When Co2FeGa intermetallic (space group P4/mmm) is calculated with DFT (r2SCAN), the states at the Fermi level per eV per atom of its element (Co 3d) is 0.28, the states at the Fermi level per eV per atom of its element (Fe 3d) is 0.10, the states at the Fermi level per eV per atom of its element (Ga 4s) is 0.022 and the states at the Fermi level per eV per atom of its element (Ga 4p) is 0.12.

We ran DFT (r2SCAN) on Ni8AlB2 (space group C2/m) and found that its states at the Fermi level per eV per atom of its element (Ni 3d) is 0.66, its states at the Fermi level per eV per atom of its element (Al 3p) is 0.20 and its states at the Fermi level per eV per atom of its element (B 2p) is 0.18.

We ran DFT (r2SCAN) on AgAu4Sn intermetallic (space group C2/m) and found that its states at the Fermi level per eV per atom of its element (Ag 4d) is 0.045, its states at the Fermi level per eV per atom of its element (Au 5d) is 0.064, its states at the Fermi level per eV per atom of its element (Sn 5s) is 0.065 and its states at the Fermi level per eV per atom of its element (Sn 5p) is 0.36.

When Ba8Sn2Bi intermetallic (space group C2/m) is calculated with DFT (r2SCAN), the states at the Fermi level per eV per atom of its element (Ba 5d) is 0.32, the states at the Fermi level per eV per atom of its element (Sn 5s) is 0.007, the states at the Fermi level per eV per atom of its element (Sn 5p) is 0.074, the states at the Fermi level per eV per atom of its element (Bi 6s) is 0.010 and the states at the Fermi level per eV per atom of its element (Bi 6p) is 0.034.

When calcium palladium arsenide (Ca3Pd2As3) (space group Cmcm) is calculated with DFT (r2SCAN), the states at the Fermi level per eV per atom of its element (Ca 3d) is 0.15, the states at the Fermi level per eV per atom of its element (Pd 4d) is 0.26, the states at the Fermi level per eV per atom of its element (As 4s) is 0.006 and the states at the Fermi level per eV per atom of its element (As 4p) is 0.40.

When europium indium phosphide (EuIn2P2) (space group P63/mmc) is calculated with r²SCAN+rVV10, the states at the Fermi level per eV per atom of its element (Eu 5d) is 0.074, the states at the Fermi level per eV per atom of its element (Eu 4f) is 0.029, the states at the Fermi level per eV per atom of its element (In 5s) is 0.005, the states at the Fermi level per eV per atom of its element (In 5p) is 0.004 and the states at the Fermi level per eV per atom of its element (P 3p) is 0.016.

When zirconium niobium telluride (Zr3NbTe8) (space group R-3m) is calculated with r²SCAN+rVV10, the states at the Fermi level per eV per atom of its element (Zr 4d) is 0.50, the states at the Fermi level per eV per atom of its element (Nb 4d) is 1.50, the states at the Fermi level per eV per atom of its element (Te 5s) is 0.007 and the states at the Fermi level per eV per atom of its element (Te 5p) is 0.16.

We ran DFT (r2SCAN) on HfPd4Zn2Sn intermetallic (space group P4/mmm) and found that its states at the Fermi level per eV per atom of its element (Hf 5d) is 0.94, its states at the Fermi level per eV per atom of its element (Pd 4d) is 0.22, its states at the Fermi level per eV per atom of its element (Zn 3d) is 0.008, its states at the Fermi level per eV per atom of its element (Sn 5s) is 0.090 and its states at the Fermi level per eV per atom of its element (Sn 5p) is 0.31.

We ran DFT (r2SCAN) on scandium manganese nickel germanide (ScMnNiGe2) (space group I-4m2) and found that its states at the Fermi level per eV per atom of its element (Sc 3d) is 0.42, its states at the Fermi level per eV per atom of its element (Mn 3d) is 0.48, its states at the Fermi level per eV per atom of its element (Ni 3d) is 0.48, its states at the Fermi level per eV per atom of its element (Ge 4s) is 0.021 and its states at the Fermi level per eV per atom of its element (Ge 4p) is 0.18.

We ran DFT (r2SCAN) on lanthanum tin chloride (La5Sn3Cl) (space group P63/mcm) and found that its states at the Fermi level per eV per atom of its element (La 5d) is 0.60, its states at the Fermi level per eV per atom of its element (La 4f) is 0.054, its states at the Fermi level per eV per atom of its element (Sn 5s) is 0.003, its states at the Fermi level per eV per atom of its element (Sn 5p) is 0.10 and its states at the Fermi level per eV per atom of its element (Cl 3p) is 0.013.

We ran DFT (r2SCAN) on neodymium cobalt germanide (NdCoGe3) (space group I4mm) and found that its states at the Fermi level per eV per atom of its element (Nd 5d) is 0.25, its states at the Fermi level per eV per atom of its element (Co 3d) is 0.59, its states at the Fermi level per eV per atom of its element (Ge 4s) is 0.045 and its states at the Fermi level per eV per atom of its element (Ge 4p) is 0.20.

We ran DFT (r2SCAN) on CaCu3Ga5 intermetallic (space group Cmcm) and found that its states at the Fermi level per eV per atom of its element (Ca 3d) is 0.32, its states at the Fermi level per eV per atom of its element (Cu 3d) is 0.081, its states at the Fermi level per eV per atom of its element (Ga 4s) is 0.055 and its states at the Fermi level per eV per atom of its element (Ga 4p) is 0.27.

When Hf2TaNbGe2 (space group Immm) is calculated with DFT (r2SCAN), the states at the Fermi level per eV per atom of its element (Hf 5d) is 0.45, the states at the Fermi level per eV per atom of its element (Ta 5d) is 0.53, the states at the Fermi level per eV per atom of its element (Nb 4d) is 0.46, the states at the Fermi level per eV per atom of its element (Ge 4s) is 0.004 and the states at the Fermi level per eV per atom of its element (Ge 4p) is 0.099.

We ran DFT (r2SCAN) on Ca2Pt2Sn intermetallic (space group C2/c) and found that its states at the Fermi level per eV per atom of its element (Ca 3d) is 0.33, its states at the Fermi level per eV per atom of its element (Pt 5d) is 0.28, its states at the Fermi level per eV per atom of its element (Sn 5s) is 0.032 and its states at the Fermi level per eV per atom of its element (Sn 5p) is 0.76.

We ran DFT (r2SCAN) on LaAg3Ga intermetallic (space group Cmcm) and found that its states at the Fermi level per eV per atom of its element (La 5d) is 0.98, its states at the Fermi level per eV per atom of its element (La 4f) is 0.11, its states at the Fermi level per eV per atom of its element (Ag 4d) is 0.062, its states at the Fermi level per eV per atom of its element (Ga 4s) is 0.056 and its states at the Fermi level per eV per atom of its element (Ga 4p) is 0.65.

When SrLaGa4 intermetallic (space group P6/mmm) is calculated with DFT (r2SCAN), the states at the Fermi level per eV per atom of its element (Sr 4d) is 0.22, the states at the Fermi level per eV per atom of its element (La 5d) is 0.54, the states at the Fermi level per eV per atom of its element (La 4f) is 0.053, the states at the Fermi level per eV per atom of its element (Ga 4s) is 0.004 and the states at the Fermi level per eV per atom of its element (Ga 4p) is 0.19.

We ran DFT (r2SCAN) on Y5Mg4In (space group P4/mmm) and found that its states at the Fermi level per eV per atom of its element (Y 4d) is 1.36, its states at the Fermi level per eV per atom of its element (In 5s) is 0.015 and its states at the Fermi level per eV per atom of its element (In 5p) is 0.30.

We ran DFT (r2SCAN) on tantalum germanide (Ta2Ge) (space group Pnma) and found that its states at the Fermi level per eV per atom of its element (Ta 5d) is 0.43, its states at the Fermi level per eV per atom of its element (Ge 4s) is 0.008 and its states at the Fermi level per eV per atom of its element (Ge 4p) is 0.067.

When titanium nickel palladium arsenide (Ti3Ni2Pd2As4) (space group Pm) is calculated with DFT (r2SCAN), the states at the Fermi level per eV per atom of its element (Ti 3d) is 0.40, the states at the Fermi level per eV per atom of its element (Ni 3d) is 0.18, the states at the Fermi level per eV per atom of its element (Pd 4d) is 0.071, the states at the Fermi level per eV per atom of its element (As 4s) is 0.004 and the states at the Fermi level per eV per atom of its element (As 4p) is 0.070.

When Ti6Co5 intermetallic (space group Cmmm) is calculated with DFT (r2SCAN), the states at the Fermi level per eV per atom of its element (Ti 3d) is 0.84 and the states at the Fermi level per eV per atom of its element (Co 3d) is 0.29.

When Yb2Co3Ga9 intermetallic (space group Cmcm) is calculated with DFT (r2SCAN), the states at the Fermi level per eV per atom of its element (Yb 5d) is 0.51, the states at the Fermi level per eV per atom of its element (Yb 4f) is 1.23, the states at the Fermi level per eV per atom of its element (Co 3d) is 0.97, the states at the Fermi level per eV per atom of its element (Ga 4s) is 0.029 and the states at the Fermi level per eV per atom of its element (Ga 4p) is 0.24.

When silver selenide (Ag4Se) (space group I4/m) is calculated with DFT (r2SCAN), the states at the Fermi level per eV per atom of its element (Ag 4d) is 0.016 and the states at the Fermi level per eV per atom of its element (Se 4p) is 0.18.

We ran DFT (r2SCAN) on Ba2MgAl intermetallic (space group Cmcm) and found that its states at the Fermi level per eV per atom of its element (Ba 5d) is 0.81 and its states at the Fermi level per eV per atom of its element (Al 3p) is 0.46.

We ran DFT (r2SCAN) on Ti7Co3 intermetallic (space group P63mc) and found that its states at the Fermi level per eV per atom of its element (Ti 3d) is 0.95 and its states at the Fermi level per eV per atom of its element (Co 3d) is 0.46.